Calculated properties

Sn$_2$PdRhBa (I-4m2, No. 119); DFT (r2SCAN); Ba 5d projected DOS at the Fermi level (states/eV per Ba atom): 0.43; Rh 4d projected DOS at the Fermi level (states/eV per Rh atom): 0.93; Pd 4d projected DOS at the Fermi level (states/eV per Pd atom): 0.30; Sn 5s projected DOS at the Fermi level (states/eV per Sn atom): 0.054; Sn 5p projected DOS at the Fermi level (states/eV per Sn atom): 0.56
CrMo$_2$Zr$_2$C$_5$ (R3m, No. 160), +1% uniaxial strain parallel to [0001]; DFT-PBEsol; near-Fermi-level density of states (DOS, window half-width ≈ 0.2 eV): 0.379 states/eV per atom; DOS spin polarization near E$_F$: 23.38 %; highest spin magnetic moment among all atomic sites: 1.632 Bohr magnetons; E$_{strained}$ − E$_{unstrained}$: 1.052 meV atom⁻¹; longitudinal stress in uniaxial tension (+) or compression (−): 3.409 GPa
Ag$_2$LiCsCl$_4$ (I-42m, No. 121); r2SCAN+rVV10; density of states effective mass for electrons: 0.42 m_0; N$_c$ at 300 K: 6.9e+18 cm⁻³; energy separation to the next conduction band: 2.44 eV; hole effective mass: 1.7 m_0; density-of-states mass m$_d$* for holes: 1.6 m_0; N$_v$ at 300 K: 5e+19 cm⁻³
BiCa$_2$O$_4$ (Pbam, No. 55); DFT (r2SCAN); luminous transmittance of a 10 nm thick film: 91 %; width of the photon-energy range with hyperbolic dispersion: 0.38 eV; avg. Im ε$_{inter}$ for λ from 800 to 2500 nm: 0.00
palladium thiophosphate (P-3m1, No. 164); r2SCAN+SOC; intrinsic Seebeck coefficient along the a axis at 900 K: -299 uV/K; thermopower S (undoped, c direction, 900 K): -520 uV/K
Ge5Si2C (Cmm2), at 12 GPa; PET-OMat-S (machine-learned potential); atomic volume: 17.3 A^3/atom
ScAsO3 (C2/c); DFT (r2SCAN); E$_f$: -2.53 eV atom⁻¹
RhZnLa$_2$O$_6$ (R-3, No. 148); DFT (r2SCAN); L* value: 53; colour parameter a*: -1; b* value: -1; chroma (C*$_{ab}$): 1
MnCrO3 (P-1); r2SCAN+U (remark: without LO-TO splitting); top zone-centre optical mode: 663 cm⁻¹
RuZr$_4$ (I4/m, No. 87), (120) face; DFT (r2SCAN); work function φ: 3.59 eV
rock salt yttrium arsenide (Fm-3m, No. 225), (110) face, terminated by YAs over YAs; DFT (r2SCAN); directionally averaged tensile surface stress: 0.9 N/m
PdPtTe3 (R-3); r2SCAN+rVV10; ratio of absorption cross-section to particle volume for a small sphere suspended in water at wavelengths of 400 to 700 nm: 18 μm²/μm³; ratio of absorption cross-section to particle volume for a small sphere suspended in water at wavelengths of 700 to 1350 nm: 6.2 μm²/μm³
Al$_4$Ga$_3$CuBa$_2$ (P-4m2, No. 115); DFT (r2SCAN); average Bader volume per Ba atom: 25.9 Å³; average Bader volume per Cu atom: 22.1 Å³; average Bader volume per Ga atom: 28.0 Å³; average Bader volume per Al atom: 15.8 Å³
rhombohedral sodium azide; DFT (r2SCAN); density of states effective mass for electrons: 3.3 m_0; N$_c$ at 300 K: 1.5e+20 cm⁻³; energy separation to the next conduction band: 1.44 eV; hole effective mass: 3.5 m_0; density-of-states mass m$_d$* for holes: 5.8 m_0; N$_v$ at 300 K: 3.5e+20 cm⁻³
Sr3Pt2Ga9 (Immm); DFT (r2SCAN); number of electrons in occupied 5d states per Pt atom: 9.0; Pt 5d-band center vs. E$_F$ (occupied states): -3.60 eV; number of electrons in occupied 4s states per Ga atom: 1.2; Ga 4s-band center vs. E$_F$ (occupied states): -6.43 eV; number of electrons in occupied 4p states per Ga atom: 2.3; Ga 4p-band center vs. E$_F$ (occupied states): -3.17 eV
CsCrGeTe3 (P21/m); r2SCAN+rVV10; net magnetic moment μ: 0.50 μ_B/atom
BaSrPtGa (R3m); r2SCAN+rVV10; reflection dip wavelength λ$_{dip}$: 390 nm; reflectivity at the dip: 25 %
silicon ditelluride (P2$_1$/c, No. 14); r2SCAN+rVV10; mean Bader effective charge Q$_B$ of Si: 0.88 e; mean Bader effective charge Q$_B$ of Te: -0.44 e
Zn$_7$Fe (Fm-3m, No. 225); DFT (r2SCAN); reflection dip wavelength λ$_{dip}$: 540 nm; reflectivity at the dip: 60 %
GaPd$_2$LaMg (I-4m2, No. 119); MACE-MPA-0 (machine-learned potential); single-crystal elastic constant C44: 22.94 GPa; VRH Poisson's ratio: 0.384; speed of sound (longitudinal, polycrystalline): 3.567 km s⁻¹; v$_t$ (polycrystal): 1.547 km s⁻¹; θ$_D$^el: 189.1 K
Mn$_7$AgO$_{12}$ (Im-3, No. 204); r2SCAN+U; mean Bader effective charge Q$_B$ of Ag: 0.73 e; mean Bader effective charge Q$_B$ of Mn: 1.89 e; mean Bader effective charge Q$_B$ of O: -1.16 e
W$_3$InTe$_3$ (P6$_3$/m, No. 176); r2SCAN+rVV10; ħω_p (intraband, unscreened): 1.57 eV; unscreened plasma energy (minimum over polarisation directions): 0.40 eV; energy of the lowest-lying plasmon: 0.59 eV; interband transition threshold: 0.72 eV; width of the transparent region above the plasmon frequency: 0.13 eV; solar absorptance of an opaque sample: 57 %
PdK$_2$Po$_2$ (Immm, No. 71); r2SCAN+rVV10 shifted to the HSE06 gap; calculated absorption threshold measured from the band-gap energy: 1.39 eV; energy at which direct absorption first reaches 10 per micrometre: 1.79 eV; ideal solar cell efficiency η (thickness L = 0.5 μm, direct absorption): 0.9 %
BaTbMn2O6 (Cmmm); hybrid DFT (HSE06) (remark: 4f moments left out); largest unsigned sphere-projected magnetic moment among manganese sites: 3.12 Bohr magnetons
TiGe$_2$ contact on InGaAs$_2$(110); DFT (r2SCAN); interface energy per unit area: 0.84 J m⁻²
Bi2O3 (Pmn21); DFT (r2SCAN); calculated smallest valence-to-conduction band separation at the same k-point: 3.08 eV; vs observed: Bi2O3 (β, tetragonal, P-421c): band gap = 2.58 eV
Nb3Ru (Cmcm); DFT (r2SCAN); near-Fermi-level density of states (DOS, window half-width ≈ 0.2 eV): 0.577 states/eV per atom
Cu$_2$AgRu (P2/m, No. 10); OFR2; near-Fermi-level density of states (DOS, window half-width ≈ 0.2 eV): 0.445 states/eV per atom; ⟨v$_F$⟩: 4.961 10⁵ m/s
FeCu$_2$GeSe$_4$ (I-42m, No. 121); DFT (r2SCAN); Cu root mean square displacement (1D RMSD) at 298 K: 0.128 Å; Fe root mean square displacement (1D RMSD) at 298 K: 0.108 Å; Ge root mean square displacement (1D RMSD) at 298 K: 0.096 Å; Se root mean square displacement (1D RMSD) at 298 K: 0.101 Å
Ga$_3$IrSr (Cmcm, No. 63); DFT (r2SCAN); mean Bader effective charge Q$_B$ of Sr: 1.39 e; mean Bader effective charge Q$_B$ of Ir: -1.37 e; mean Bader effective charge Q$_B$ of Ga: -0.01 e
Pd$_2$Ir$_3$La$_2$B$_4$ (Fmmm, No. 69); DFT (r2SCAN); E$_f$: -0.68 eV atom⁻¹
Cs3SbSeS3 (R3c); r2SCAN+rVV10; E$_f$: -1.09 eV atom⁻¹